DFT results

With DFT-r2SCAN, we obtain for Ba3B2S6 (#15) a lattice contribution to the thermal conductivity along a at 300 K (Boltzmann transport, r2SCAN functional) of 1.55 W/(m·K), a lattice thermal cond. κ_latt ∥ b (T = 300 K, r2SCAN, Boltzmann eq.) of 1.39 W/(m·K), a c-axis phonon thermal conductivity κph at T = 300 K (Boltzmann transport equation, r²SCAN meta-GGA) of 1.26 W/(m·K), a Λ50 at 300 K (phonon BTE, r2SCAN) of 23.0 nm, an average lattice thermal conductivity κL at 300 K without isotope scattering (Boltzmann transport equation, r2SCAN) of 1.42 W/(m·K) and a 4-phonon to total scattering rate ratio for heat-carrying modes (phonon BTE, r2SCAN, 300 K) of 7.8 %.
With HSE06 with spin-orbit coupling, we obtain for CuHgCdAlTe4 (#82) a difference between the direct and fundamental band gaps (HSE06+SOC) of 0.00 eV and a SOC-induced band gap narrowing (HSE06) of 0.27 eV.
With DFT-r2SCAN, we obtain for Ge10Si3C3 (P3m1) a unit-cell parameter a of 3.682 Å and a c lattice constant of 24.54 Å.
Calculations on La3BiO4Se3 (#38) with DFT-r2SCAN yield a volume of 20.8 A^3/atom.
Calculations on Pb2TiRuO6 (#123) with DFT-r2SCAN yield a formation energy of -1.86 eV/atom.
With DFT-r2SCAN, we obtain for Sc3Ga2N5 (#119) a volume of 13.3 A^3/atom.
With DFT-HSE06, we obtain for La3InO6 (#146) a calculated energy gap of 4.96 eV.
With DFT-HSE06, we obtain for TiGe7O16 (#71) a calculated energy gap of 3.89 eV.